[r2SCAN+rVV10] MgCaSb (space group I4/mmm), uniaxial strain ε = -2% along [001]: electronic density of states near the Fermi level (within about 0.2 eV) = 0.212 states/eV per atom
[PBEsol+DMFT] CrCaS₂ (space group P4/nmm): largest local d moment surviving at long times in the paramagnet = 3.575 Bohr magnetons, maximum short-time (τ = 0) d-shell moment = 3.749 Bohr magnetons
[optPBE-vdW] ZnPt₂La₂ (space group C2/m): volume = 23.4 Å³/atom
[DFT-PBEsol] hexagonal Pd2Ge (space group P-62m), +2% biaxial strain in the (0001) plane: wavenumber of the lowest-lying optical phonon at the Brillouin zone centre (negative if imaginary) = 64.39 cm⁻¹
[AMSET without the carriers' screening of phonons (r2SCAN's bands fitted to HSE06's, with spin-orbit coupling)] HgAs₂ (space group Pna2₁), temperature: 900, bands: hse06, carriers: electrons, doping: 19: AMSET-predicted Seebeck coefficient α at 900 K for 10¹⁹ cm⁻³ electron doping = -253 μV/K
[DFT-r2SCAN] YAuIn3 (space group I4mm): DOS at the Fermi level = 0.23 per eV per atom
[BEEF-vdW] AuOF (space group C2/m): electronic density of states near the Fermi level (within about 0.2 eV) = 0.773 states/eV per atom
[DFT-r2SCAN] BeGeN₂ (space group Pna2₁): total (electronic + ionic) dielectric constant = 9.2
[DFT-r2SCAN] WAl (space group P4/nmm): ⟨V_Bader⟩(W) = 21.1 Å^3, ⟨V_Bader⟩(Al) = 9.6 Å^3
[BEEF-vdW] Sn₂PtTi₆ (space group P6̄2m): E_f = -0.38 eV/atom
[WC] PdAuCuSn2 (space group P3m1): calculated bandgap = 0.00 eV
[HSE03] Ti₅Sc (space group P6̄2m): calculated bandgap = 0.00 eV